Calculated properties

Ag4Sb2O5 in Pnna by r²SCAN → volume of the conventional unit cell (Z = 4) 721.6 Å³
tetragonal CaAgGa3 in #119 by GGA-PBEsol → volume of the conventional unit cell 194.5 Å³, number of formula units Z 2